Calculated properties

1. Cu5Zn3 intermetallic (#123): DFT (r2SCAN) DOS(E_F) 0.25 per eV per atom
2. V3As2 (vanadium arsenide) (#12): DFT (r2SCAN) DOS(E_F) 0.46 per eV per atom
3. NbFePt14 intermetallic (#123): DFT (r2SCAN) DOS(E_F) 0.93 per eV per atom
4. Ba2Mg17 intermetallic (#166): DFT (r2SCAN) DOS(E_F) 0.51 per eV per atom
5. MgRh6Si4 (magnesium rhodium silicide) (#187): DFT (r2SCAN) DOS(E_F) 0.33 per eV per atom
6. HfNi4Ga3 intermetallic (#123): DFT (r2SCAN) DOS(E_F) 0.47 per eV per atom
7. Sr3Pd4Zn4 (Immm): DFT (r2SCAN) DOS(E_F) 0.38 per eV per atom
8. Sc2TiZnO (scandium titanium zinc oxide) (#123): DFT (r2SCAN) DOS(E_F) 0.51 per eV per atom
9. As2C3N3Ti8 (#164): DFT (r2SCAN) DOS(E_F) 0.36 per eV per atom
10. Ba2IrCu intermetallic (#38): DFT (r2SCAN) DOS(E_F) 0.24 per eV per atom
11. Rb2UOs3O12 (rubidium uranium osmium oxide) (#5): DFT (r2SCAN) DOS(E_F) 0.33 per eV per atom
12. ScHfSi2 (scandium hafnium silicide) (#38): DFT (r2SCAN) DOS(E_F) 0.37 per eV per atom
13. Co3Ni3Pt intermetallic (#176): DFT (r2SCAN) DOS(E_F) 0.89 per eV per atom
14. ordered YNiGa0.5Al0.5 (#6): DFT (r2SCAN) DOS(E_F) 0.77 per eV per atom
15. Ba2AgGa intermetallic (#11): DFT (r2SCAN) DOS(E_F) 0.35 per eV per atom
16. YMgGe (yttrium magnesium germanide) (#139): DFT (r2SCAN) DOS(E_F) 0.33 per eV per atom